DFT results

Q: What does DFT-r2SCAN give for tetragonal BaFeAm2S5 (barium iron americium sulfide) (No. 140)?
A: The energy above the convex hull is 8 meV per atom, the cohesive energy is 4.72 eV/atom, the total DOS at the Fermi energy is 0.83 per eV per atom, the band-structure Sommerfeld coefficient γ_band is 17.55 mJ/(mol K²), the crystal density is 6.75 g cm⁻³ and the formation enthalpy with spin-orbit coupling is -1.846 eV/atom.

Q: What does DFT-r2SCAN give for tetragonal LaAgO (lanthanum silver oxide) (No. 129)?
A: The energy above the convex hull is 43 meV per atom, the cohesive energy is 5.34 eV/atom, the total DOS at the Fermi energy is 0.15 per eV per atom, the band-structure Sommerfeld coefficient γ_band is 1.05 mJ/(mol K²) and the crystal density is 6.80 g cm⁻³.

Task: estimate the DFT-r2SCAN result for tetragonal Ti6CuGa intermetallic (No. 123).
Answer: energy above the convex hull 53 meV per atom, cohesive energy 4.52 eV/atom, total DOS at the Fermi energy 0.89 per eV per atom, band-structure Sommerfeld coefficient γ_band 16.88 mJ/(mol K²) and crystal density 5.49 g cm⁻³

Task: estimate the r2SCAN+rVV10 result for orthorhombic Ge1 Se2 Th3 (No. 71).
Answer: energy above the convex hull 0.0 meV per atom, cohesive energy 6.28 eV/atom, total DOS at the Fermi energy 0.65 per eV per atom, band-structure Sommerfeld coefficient γ_band 9.12 mJ/(mol K²), crystal density 9.60 g cm⁻³ and formation enthalpy with spin-orbit coupling -1.521 eV/atom

Q: What does DFT-r2SCAN give for trigonal Sc9Ga3O2 (scandium gallium oxide) (No. 164)?
A: The energy above the convex hull is 23 meV per atom, the cohesive energy is 4.87 eV/atom, the total DOS at the Fermi energy is 0.51 per eV per atom, the band-structure Sommerfeld coefficient γ_band is 16.9 mJ/(mol K²) and the crystal density is 4.31 g cm⁻³.

Task: estimate the DFT-r2SCAN result for tetragonal Mg2ZrCu intermetallic (No. 99).
Answer: energy above the convex hull 42 meV per atom, cohesive energy 3.31 eV/atom, total DOS at the Fermi energy 0.50 per eV per atom, band-structure Sommerfeld coefficient γ_band 4.76 mJ/(mol K²) and crystal density 4.34 g cm⁻³

Q: What does DFT-r2SCAN give for SrHfIr2Al (I-4m2)?
A: The energy above the convex hull is 53 meV per atom, the cohesive energy is 6.00 eV/atom, the total DOS at the Fermi energy is 0.48 per eV per atom, the band-structure Sommerfeld coefficient γ_band is 5.65 mJ/(mol K²), the crystal density is 10.84 g cm⁻³ and the formation enthalpy with spin-orbit coupling is -0.787 eV/atom.

Task: estimate the DFT-r2SCAN result for hexagonal HfIrGe (hafnium iridium germanide) (No. 189).
Answer: energy above the convex hull 15 meV per atom, cohesive energy 6.67 eV/atom, total DOS at the Fermi energy 0.13 per eV per atom, band-structure Sommerfeld coefficient γ_band 0.96 mJ/(mol K²), crystal density 14.46 g cm⁻³ and formation enthalpy with spin-orbit coupling -0.883 eV/atom

Q: What does r2SCAN+U give for cubic LuNi2O4 (lutetium nickel oxide) (No. 227)?
A: The energy above the convex hull is 154 meV per atom, the total DOS at the Fermi energy is 0.49 per eV per atom, the band-structure Sommerfeld coefficient γ_band is 8.12 mJ/(mol K²) and the crystal density is 7.45 g cm⁻³.

Task: estimate the DFT-r2SCAN result for orthorhombic Ti6WSn intermetallic (No. 38).
Answer: energy above the convex hull 66 meV per atom, cohesive energy 5.04 eV/atom, total DOS at the Fermi energy 0.88 per eV per atom, band-structure Sommerfeld coefficient γ_band 16.64 mJ/(mol K²), crystal density 7.07 g cm⁻³ and formation enthalpy with spin-orbit coupling -0.113 eV/atom

Task: estimate the r2SCAN+rVV10 result for orthorhombic Hg3 Se1 Te2 (No. 44).
Answer: energy above the convex hull 14 meV per atom, cohesive energy 1.83 eV/atom, total DOS at the Fermi energy 0.006 per eV per atom, band-structure Sommerfeld coefficient γ_band 0.078 mJ/(mol K²), crystal density 7.91 g cm⁻³ and formation enthalpy with spin-orbit coupling -0.195 eV/atom

Q: What does DFT-r2SCAN give for orthorhombic B2 Ge2 Pt7 (No. 65)?
A: The energy above the convex hull is 75 meV per atom, the cohesive energy is 5.73 eV/atom, the total DOS at the Fermi energy is 0.21 per eV per atom, the band-structure Sommerfeld coefficient γ_band is 5.5 mJ/(mol K²), the crystal density is 15.84 g cm⁻³ and the formation enthalpy with spin-orbit coupling is -0.246 eV/atom.

Q: What does r2SCAN+rVV10 give for orthorhombic Dy5Bi3 intermetallic (No. 62) (remark: 4f levels left out)?
A: The energy above the convex hull is 0.0 meV per atom, the total DOS at the Fermi energy is 0.68 per eV per atom, the band-structure Sommerfeld coefficient γ_band is 12.80 mJ/(mol K²), the crystal density is 10.41 g cm⁻³ and the formation enthalpy with spin-orbit coupling is -0.854 eV/atom.

Task: estimate the DFT-r2SCAN result for FeNi14Ir (Amm2).
Answer: energy above the convex hull 33 meV per atom, cohesive energy 4.81 eV/atom, total DOS at the Fermi energy 1.02 per eV per atom, band-structure Sommerfeld coefficient γ_band 38.4 mJ/(mol K²), crystal density 10.15 g cm⁻³ and formation enthalpy with spin-orbit coupling -0.005 eV/atom

Q: What does r2SCAN+rVV10 give for orthorhombic BaCuAmSe3 (barium copper americium selenide) (No. 63)?
A: The energy above the convex hull is 0.0 meV per atom, the cohesive energy is 4.53 eV/atom, the total DOS at the Fermi energy is 0.46 per eV per atom, the band-structure Sommerfeld coefficient γ_band is 6.54 mJ/(mol K²), the crystal density is 7.18 g cm⁻³ and the formation enthalpy with spin-orbit coupling is -1.693 eV/atom.

Q: What does DFT-r2SCAN give for monoclinic La4Ag2S (lanthanum silver sulfide) (No. 12)?
A: The energy above the convex hull is 45 meV per atom, the cohesive energy is 4.29 eV/atom, the total DOS at the Fermi energy is 0.82 per eV per atom, the band-structure Sommerfeld coefficient γ_band is 13.44 mJ/(mol K²) and the crystal density is 6.31 g cm⁻³.

Q: What does DFT-r2SCAN give for monoclinic CrRh6Ir2 intermetallic (No. 12)?
A: The energy above the convex hull is 30 meV per atom, the cohesive energy is 5.66 eV/atom, the total DOS at the Fermi energy is 1.08 per eV per atom, the band-structure Sommerfeld coefficient γ_band is 22.86 mJ/(mol K²), the crystal density is 14.16 g cm⁻³ and the formation enthalpy with spin-orbit coupling is -0.071 eV/atom.

Task: estimate the DFT-r2SCAN result for Y2InSi2 (P4/mbm).
Answer: energy above the convex hull 8 meV per atom, cohesive energy 4.74 eV/atom, total DOS at the Fermi energy 0.31 per eV per atom, band-structure Sommerfeld coefficient γ_band 3.65 mJ/(mol K²) and crystal density 5.32 g cm⁻³

Q: What does DFT-r2SCAN give for tetragonal ZrTiSn intermetallic (No. 129)?
A: The energy above the convex hull is 0.0 meV per atom, the cohesive energy is 5.08 eV/atom, the total DOS at the Fermi energy is 0.54 per eV per atom, the band-structure Sommerfeld coefficient γ_band is 3.78 mJ/(mol K²), the crystal density is 6.76 g cm⁻³ and the formation enthalpy with spin-orbit coupling is -0.533 eV/atom.

Task: estimate the DFT-r2SCAN result for tetragonal Zr12InSn3 intermetallic (No. 123).
Answer: energy above the convex hull 22 meV per atom, cohesive energy 5.40 eV/atom, total DOS at the Fermi energy 0.81 per eV per atom, band-structure Sommerfeld coefficient γ_band 30.4 mJ/(mol K²), crystal density 7.29 g cm⁻³ and formation enthalpy with spin-orbit coupling -0.370 eV/atom

Task: estimate the DFT-r2SCAN result for Er5Tl3 (P63/mcm) (remark: 4f levels left out).
Answer: energy above the convex hull 6 meV per atom, total DOS at the Fermi energy 1.00 per eV per atom, band-structure Sommerfeld coefficient γ_band 18.96 mJ/(mol K²), crystal density 10.77 g cm⁻³ and formation enthalpy with spin-orbit coupling -0.476 eV/atom

Task: estimate the DFT-r2SCAN result for Y6Ru5Au (Immm).
Answer: energy above the convex hull 17 meV per atom, cohesive energy 5.39 eV/atom, total DOS at the Fermi energy 0.51 per eV per atom, band-structure Sommerfeld coefficient γ_band 14.4 mJ/(mol K²), crystal density 8.53 g cm⁻³ and formation enthalpy with spin-orbit coupling -0.426 eV/atom

Task: estimate the DFT-r2SCAN result for hexagonal VMnSi (vanadium manganese silicide) (No. 189).
Answer: energy above the convex hull 41 meV per atom, cohesive energy 4.63 eV/atom, total DOS at the Fermi energy 0.65 per eV per atom, band-structure Sommerfeld coefficient γ_band 4.59 mJ/(mol K²) and crystal density 5.82 g cm⁻³

Q: What does r2SCAN+rVV10 give for rhombohedral SrZrAs2 (strontium zirconium arsenide) (No. 160)?
A: The energy above the convex hull is 81 meV per atom, the cohesive energy is 4.82 eV/atom, the total DOS at the Fermi energy is 0.15 per eV per atom, the band-structure Sommerfeld coefficient γ_band is 1.40 mJ/(mol K²) and the crystal density is 5.45 g cm⁻³.